DFT results

Formula & Space group & Functional & Result \\
\hline
MnRhIrO6 & P-31c & r2SCAN+U & Bader volume averaged over Mn sites 8.5 Å³; Bader volume averaged over Rh sites 10.6 Å³; Bader volume averaged over Ir sites 10.9 Å³; Bader volume averaged over O sites 10.9 Å³ \\
MnNi2Al5 & I4/mmm & r2SCAN & elastic stiffness C11 227 GPa; elastic stiffness C12 58.7 GPa; elastic stiffness C13 101 GPa; elastic stiffness C33 178 GPa; elastic stiffness C44 99.5 GPa; elastic stiffness C66 96.3 GPa \\
Ag3MnI2F6 & C2/m & r2SCAN+U & magnitude of ms(Mn) with SOC 2.53 μB; total spin mag. moment incl. SO coupling 2.68 μB per formula unit \\
MoGa12Al6 & R-3 & r2SCAN & ωp 4.61 eV; rms band velocity at the Fermi level 6.54 ×10⁵ m/s; figure of merit ρ0λ 16.1 ×10⁻¹⁶ Ω m²; minimum unscreened plasma frequency 4.45 eV; largest principal plasma frequency 4.69 eV; resistivity–mean free path product along the best axis 15.6 ×10⁻¹⁶ Ω m² \\